Simulation summary

At the r²SCAN level, monoclinic Ga4S7Sn (Pc) shows an ε_∞ of 5.55, an ε_ion of 8.40, a real part of the refractive index of 2.36, an optical birefringence of 0.111, a normal-incidence reflectivity from ε_∞ of 0.163 and an electronic polarisability of 40.5 Å³ per formula unit.